Crystal; Space group; Functional; Constant-pressure heat capacity Cp at 300 K computed with the r2SCAN functional [J/(mol K)]; experimental value
LaRu2P2; I4/mmm; r²SCAN, quasi-harmonic to first order, at constant pressure, with the electrons' part, if any; 114.5; -
TiNiSb; F-43m; r²SCAN, quasi-harmonic to first order, at constant pressure, with the electrons' part, if any; 73.5; -
ordered Ge0.125Si0.875; P-43m, cubic; r²SCAN, quasi-harmonic to first order, at constant pressure, with the electrons' part, if any; 20.2; -
Hf2 Se3; Cc, monoclinic; r²SCAN, quasi-harmonic to first order, at constant pressure, with the electrons' part, if any; 122.0; -
Pb2Sb2O7; Ima2; r²SCAN, quasi-harmonic to first order, at constant pressure, with the electrons' part, if any; 220; Pb2Sb2O7 (phase not stated): heat capacity 215 J/(mol K) (298.15 K)
Ca1 Ga2 Ni3; P6/mmm, hexagonal; r²SCAN+rVV10, quasi-harmonic to first order, at constant pressure, with the electrons' part, if any; 144.0; -
ordered Mg0.8Zn0.2Se; R3m, rhombohedral; r²SCAN, quasi-harmonic to first order, at constant pressure, with the electrons' part, if any; 46.4; -
BaLa2ZnO5; I4/mcm; r²SCAN, quasi-harmonic to first order, at constant pressure, with the electrons' part, if any; 200.7; -
B3 Be1 C2 Tm2; Pmc21, orthorhombic; r²SCAN, quasi-harmonic to first order, at constant pressure, with the electrons' part, if any; 130.4; -
CsPaO3; Pm-3m; r²SCAN, quasi-harmonic to first order, at constant pressure, with the electrons' part, if any; 112.0; -
C3 Mo2 N2 Ti3; P63/mmc, hexagonal; r²SCAN, quasi-harmonic to first order, at constant pressure, with the electrons' part, if any; 180; -
tetragonal yttrium dicarbide (YC2); -; r²SCAN, quasi-harmonic to first order, at constant pressure, with the electrons' part, if any; 57.0; -
Mn13 Pb1 S13 Se1; R3, rhombohedral; r²SCAN, quasi-harmonic to first order, at constant pressure, with the electrons' part, if any; 678; -
Al6 Ca3 Mg1 O12; R3m, rhombohedral; r²SCAN, quasi-harmonic to first order, at constant pressure, with the electrons' part, if any; 381; -
A15 V3Co; -; r²SCAN, quasi-harmonic to first order, at constant pressure, with the electrons' part, if any; 92.4; -
B4 Ir6 La1; P6/mmm, hexagonal; r²SCAN, quasi-harmonic to first order, at constant pressure, with the electrons' part, if any; 231; -
H6 Ru1 Sr2; Fm-3m, cubic; r²SCAN, quasi-harmonic to first order, at constant pressure, with the electrons' part, if any; 116.1; -
L12 LaPd3; -; r²SCAN, quasi-harmonic to first order, at constant pressure, with the electrons' part, if any; 101.2; -
ZnGeTeO6; P312; r²SCAN, quasi-harmonic to first order, at constant pressure, with the electrons' part, if any; 162.9; -
Ge1 Ti2; P63/mmc, hexagonal; r²SCAN+rVV10, quasi-harmonic to first order, at constant pressure, with the electrons' part, if any; 69.9; -
aluminum antimonate (AlSbO4); I41md, tetragonal; r²SCAN, quasi-harmonic to first order, at constant pressure, with the electrons' part, if any; 102.6; -
Ca2 Fe2 N3; C2/m, monoclinic; r²SCAN, quasi-harmonic to first order, at constant pressure, with the electrons' part, if any; 143.5; -
magnesium niobate (MgNb2O6); Pbcn, orthorhombic; r²SCAN, quasi-harmonic to first order, at constant pressure, with the electrons' part, if any; 167.4; -
Al4 Ca3 O10 Zn1; Pca21, orthorhombic; r²SCAN, quasi-harmonic to first order, at constant pressure, with the electrons' part, if any; 326; -
L11 NiCu; R-3m; r²SCAN, quasi-harmonic to first order, at constant pressure, with the electrons' part, if any; 48.4; Cu0.5Ni0.5 (alloy, Fm-3m): heat capacity 24 J/(mol K) (nominal 50/50 alloy)
CaZn2O3; Cmc21; r²SCAN, quasi-harmonic to first order, at constant pressure, with the electrons' part, if any; 122.4; -
Al8 As9 Si15; P-4m2, tetragonal; r²SCAN, quasi-harmonic to first order, at constant pressure, with the electrons' part, if any; 678; -
N4 Y1 Zr4; I4/m, tetragonal; r²SCAN, quasi-harmonic to first order, at constant pressure, with the electrons' part, if any; 188.1; -
TiVCrAl; F-43m; r²SCAN, quasi-harmonic to first order, at constant pressure, with the electrons' part, if any; 90.0; -
B6 Co1 Sc1 V1; Pmma, orthorhombic; r²SCAN, quasi-harmonic to first order, at constant pressure, with the electrons' part, if any; 143.1; -
C2 Ga1 Zr4; Cmcm, orthorhombic; r²SCAN, quasi-harmonic to first order, at constant pressure, with the electrons' part, if any; 152.6; -
Ge2 O6 Si1; Ibam, orthorhombic; r²SCAN, quasi-harmonic to first order, at constant pressure, with the electrons' part, if any; 148.5; -